DFT-r2SCAN run on βII-trilithium vanadate finished: electron self-trapping energy = 0.94 eV, depth of the electron polaron state below the conduction band minimum = 1.98 eV, energy level below the CBM of an electron self-trapped on V = 1.98 eV
DFT-r2SCAN run on NaYTiO4 (Pnma) finished: electron self-trapping energy = 1.02 eV, depth of the electron polaron state below the conduction band minimum = 2.28 eV, energy level below the CBM of an electron self-trapped on Ti = 2.28 eV
DFT-r2SCAN run on Rb3NaW2O8 (P-3m1) finished: electron self-trapping energy = 1.21 eV, depth of the electron polaron state below the conduction band minimum = 2.80 eV, energy level below the CBM of an electron self-trapped on W = 2.80 eV
DFT-r2SCAN run on Li4MoO5 (C2/c) finished: electron self-trapping energy = 0.77 eV, depth of the electron polaron state below the conduction band minimum = 1.80 eV, energy level below the CBM of an electron self-trapped on Mo = 1.80 eV